Simulation summary

Task: estimate the r²SCAN result for cubic intermetallic ZrCoIrAl [#216].
Answer: imaginary part of the interband dielectric function at 3 eV 16 and imaginary part of the interband dielectric function at 5 eV 13